Calculated properties

According to r²SCAN+rVV10, Rb2MgU2Te6 (C2/m, No. 12) has an energy above hull of 42 meV/atom, a cohesive energy of 3.87 eV/atom, a density of 5.56 g/cm³ and a formation energy with spin-orbit coupling of -1.101 eV/atom.
At the r2SCAN level, Zr2Rh4Pd2B (I4/mmm) shows a permittivity at 633 nm (ε1) of 9.4 and a permittivity at 633 nm (ε2) of 28.
At the r2SCAN level, CaVOS2 (C2/m, No. 12) shows a nearest neighbours (V–O) of 1.79 Å, a nearest neighbours (Ca–O) of 2.31 Å and a nearest neighbours (V–S) of 2.38 Å.
According to r2SCAN, the (021) surface of CaPdPt2O6 (Cmmm, No. 65) (terminated by 2 O, with O beneath) has an outer atoms move out from slab middle (O) of -0.07 Å.
According to r²SCAN+U, YMnO3 (P21/c, No. 14) has a field gradient Vzz (Y) of -6.26 ×10²¹ V/m², a field gradient's asymmetry (Y) of 0.57, a field gradient Vzz (Mn) of -1.80 ×10²¹ V/m², a field gradient's asymmetry (Mn) of 0.65, a quadrupole coupling size (Mn) of 14.4 MHz and a highest NQR line (Mn) of 4.02 MHz.
According to r²SCAN with HSE06 band edges, Va(Hf) in Hf2ZrPt4Sb4 (I-42m, No. 121) (growth conditions most conducive to defect formation) has a formation energy with Fermi level in mid gap of 2.22 eV.
According to r²SCAN+rVV10, the (110) surface of Dy2CdS4 (Fd-3m) (ending in half a plane of Dy over S) has an outer atoms move out from slab middle (Dy) of -0.16 Å.
According to r²SCAN+SOC, In2Al2N3P (P3m1, No. 156) has a volume of 14.8 Å³ per atom.
At the r2SCAN level, Tl3NbS4 (I-43m, No. 217) (remark: signs depend on the cell's orientation) shows a second-harmonic coefficient (d14) of 12.0 pm/V.
According to r²SCAN+rVV10, CsAgBaBr4 (P21/m, No. 11) has an energy above hull of 38 meV/atom, a cohesive energy of 3.50 eV/atom and a density of 4.64 g/cm³.
At the rev-vdW-DF2 level, WZrSTe3 (P3m1, No. 156) shows an elastic constant C44 of 15.92 GPa and a Poisson's ratio (Hill average) of 0.251.
At the HSE06 level, ordered GaAs0.25P0.75 (Amm2, No. 38) shows a calculated band gap of 1.56 eV. In the lab, GaAs0.25P0.75 (alloy, F-43m) shows a band gap of 2.12 eV (300 K, indirect, single-crystal epitaxial film, optical measurement).
According to r²SCAN+rVV10, the (31-1) surface of As3Se4 (C2/m, No. 12) (remark: perhaps lowered by a distortion) has a surface energy of 0.16 J/m².
At the r2SCAN level, Mn2Ir5AlB2 (P4/mbm, No. 127) shows a states at Fermi level with spin-orbit coupling of 0.28 per eV per atom and a cohesive energy with spin-orbit coupling of 5.99 eV/atom.
According to r²SCAN with HSE06 band edges, Cl on S's site in CuNbS3 (Pnma) (site 4c at 0.42 0.25 0.1, in the growth that favours it most) (remark: further charges may be stable) has a formation energy with Fermi level at valence band top (charge +1) of -0.25 eV.
At the r²SCAN+U level, Sr4AmTi5O15 (C2/m, No. 12) shows a states at the Fermi level of 0.17 per eV per atom.
According to r2SCAN, Ta2Si3As (P21/m, No. 11) has a net moment of 0.00 μB per atom.
According to rSCAN, Ti2SiSn (I-4m2) (on the lattice of Ti2AlSn) has a density of states within about 0.2 eV of the Fermi level of 0.822 states/eV per atom and a mean Fermi velocity of 3.050 10⁵ m/s.
At the r2SCAN level, Sc5IrGa4 (P4/mmm, No. 123) shows a colour CIELAB (L*) of 80, a colour CIELAB (a*) of 0.00, a colour CIELAB (b*) of 3 and a colour CIELAB (C*) of 3.
According to r²SCAN+rVV10, amorphous Ge31Sb18Te34Se17 (remark: a learned potential made the glass) has a density of 5.488 g/cm³, a Young's modulus of 25.515 GPa, a mean coordination of 2.887, a mean bond length of 2.718 Å and a formation energy of -0.008 eV/atom.
At the PBEsol level, Hg3ZnS2Se2 (Cmm2, No. 35) (uniaxially strained by -1% along [100]) shows an energy relative to the unstrained cell of 0.444 meV/atom and a uniaxial stress, positive in tension of -0.489 GPa.
According to r2SCAN, As on Ge's site next to a vacancy of O in rutile GeO2 (P42/mnm) has a lowest energy found relative to the nearest pair (charge +3, 3.35 Å apart) of -0.26 eV, a lowest energy found relative to the nearest pair (charge +3, 3.45 Å apart) of -0.14 eV, a lowest energy found relative to the nearest pair (charge +3, 3.93 Å apart) of -0.37 eV, a lowest energy found relative to the nearest pair (charge +3, 4.33 Å apart) of -0.12 eV and a lowest energy found relative to the nearest pair (charge +3, 4.41 Å apart) of -0.32 eV.
At the r2SCAN level, NiPdAl (P4/nmm) shows a field gradient Vzz (Ni) of 1.70 ×10²¹ V/m², a field gradient's asymmetry (Ni) of 0.00, a quadrupole coupling size (Ni) of 6.64 MHz, a highest NQR line (Ni) of 3.32 MHz, a field gradient Vzz (Pd) of -6.07 ×10²¹ V/m² and a field gradient's asymmetry (Pd) of 0.00.
According to r²SCAN with HSE06 band edges, B(O) in cubic Y2O3 (Ia-3, No. 206) (growth conditions most conducive to defect formation) (remark: further charges may be stable) has a formation energy with Fermi level at valence band top (charge -3) of 18.80 eV.
According to r²SCAN+rVV10, BaSc2Bi2S (P4/mmm) has a wavelength (dip in reflectance) of 700 nm and a reflectance (dip in reflectance) of 35 %.
According to r²SCAN+rVV10, Tl2Rh2USe6 (C2/m, No. 12) has a sizes of spin moments (with spin-orbit coupling, U) of 1.61 μB and a net spin moment (with spin-orbit coupling) of 1.77 μB per formula unit.
According to r²SCAN+rVV10, ZnWO4 (111) on top of Sr3SiO5 (101) has a work of separation of 1.87 J/m², a shortest distance across of 1.89 Å and an interface dipole of 2.00 eV.
At the r2SCAN level, Mg8Pt2Au (C2/m) shows an elastic constant (C44) of 45.2 GPa, an elastic constant (C55) of 16.5 GPa, an elastic constant (C66) of 33.0 GPa, an elastic constant (C15) of -9.8 GPa, an elastic constant (C25) of 0.1 GPa and an elastic constant (C35) of 0.0 GPa.
According to r²SCAN+rVV10, CdInBr3 (Pnma, No. 62) has an isochoric specific heat at 298 K of 0.263 J/(g K).
At the PBEsol level, O(F) in RuAgF6 (P-31c, No. 163) (8.33% O substitution) shows a lattice constant a of 5.199 Å, a lattice constant c of 9.885 Å, a mean distance from the doped site to its nearest neighbour of 1.688 Å and a change in volume per atom of -4.774 %.
At the r²SCAN+U level, CrVO4-III shows an energy of formation of -2.37 eV per atom.
According to r2SCAN, MnAl3 (P42/mnm, No. 136) has a shear modulus of 70 GPa and a Young's modulus of 168 GPa.